Simulation summary

At the DFT-PBEsol level, Zr3TiAs4 (space group P3m1) shows a single-crystal elastic constant C33 of 216.0 GPa, a single-crystal elastic constant C44 of 121.7 GPa, a Poisson's ratio from the Hill-averaged bulk and shear moduli of 0.265, a longitudinal sound speed in the polycrystalline material of 5.777 km s⁻¹, a S-wave velocity of the polycrystalline material of 3.265 km s⁻¹ and a θD^el of 404.6 K.
At the DFT-r2SCAN level, cubic double perovskite Ba2DyOsO6 shows a non-4f contribution to the total magnetic moment of 0.00 μB per formula unit.
According to DFT-r2SCAN, a (021)-oriented surface of TlCuHfS3 (space group Cmcm) (top layer Cu, then S, from the bulk band edges) has an E_vac − E_CBM of 3.6 eV.
According to r2SCAN+rVV10, the cubic YB12(110)/cubic PbS(110) interface has a shortest distance across the interface of 1.86 Å and an interfacial dipole shift of 1.64 eV.
At the DFT-r2SCAN level, tetragonal Mo2B (space group I4/mcm) shows an average net Bader charge per Mo atom of 0.50 e and an average net Bader charge per B atom of -1.01 e.
At the r2SCAN+rVV10 level, Mg13ZnSe14 (space group P3m1) shows a D_calc of 4.31 g/cm3, a signed distance to the hull of all other phases (positive above) of 27 meV per atom and a cohesive energy (E_coh) of 3.65 eV per atom.
According to r2SCAN+SOC, CuFeF5 (space group P-1) has an orbital moment of Cu with magnetisation in the [−0.32 0.28 1] direction of 0.030 Bohr magnetons, an orbital moment of Fe with magnetisation in the [−0.32 0.28 1] direction of 0.009 Bohr magnetons, an orbital moment of Cu with magnetisation in the [−0.72 1 −0.55] direction of 0.029 Bohr magnetons and an orbital moment of Fe with magnetisation in the [−0.72 1 −0.55] direction of 0.008 Bohr magnetons.
At the r2SCAN+rVV10 level, C14H14N12O6Zn (space group P-1) shows a stiffness matrix element C24 of 3.1 GPa, a stiffness matrix element C25 of 3.4 GPa, a stiffness matrix element C26 of 0.2 GPa, a stiffness matrix element C34 of 15.6 GPa, a stiffness matrix element C35 of 9.3 GPa and a stiffness matrix element C36 of 1.5 GPa.
According to DFT-r2SCAN, a (0001)-oriented surface of B6TeO12 (space group R-3) has a surface energy per unit area of 0.2 J m-2.
According to DFT-r2SCAN, Ca4MgZn2 (space group R-3m) has a spectral width of the indefinite-permittivity range of 0.00 eV and an average interband contribution to Im(ε) in the 800–2500 nm range of 36.
At the r2SCAN+U level, Li2CuRhF8 (space group Cmmm) shows a ⟨V_Bader⟩(Li) of 3.0 Å3, a ⟨V_Bader⟩(Cu) of 9.3 Å3, a ⟨V_Bader⟩(Rh) of 10.4 Å3 and a ⟨V_Bader⟩(F) of 13.3 Å3.
According to r2SCAN with HSE06 band edges, N vacancy in SrMg3TiN4 (space group I41/a) (site 16f at 0.08 0.08 0.69) has an unpaired electron count at charge +3 of 0.00, an unpaired electron count at charge +2 of 1, an unpaired electron count at charge +1 of 0.00, an unpaired electron count at charge 0 of 1 and an unpaired electron count at charge -1 of 0.00.